Computed values

According to DFT (PBE), Hf3ZrO8 (Pmm2) has a unit cell volume of 135.6 Å³ and a number of formula units Z of 1.
At the MACE-MPA-0 (machine-learned potential) level, ScInAl2N4 (C2/m) shows a unit cell volume of 165.2 Å³ and a number of formula units Z of 2.
According to PET-OMat-S (machine-learned potential), HfZrSbAs (P63mc) has a unit cell volume of 178.1 Å³, a number of atoms in the cell of 8 and a volume per atom of 22.27 Å³.
At the r2SCAN meta-GGA level, LiYCu4 (F-43m) shows a unit cell volume of 356.4 Å³ and a number of formula units Z of 4.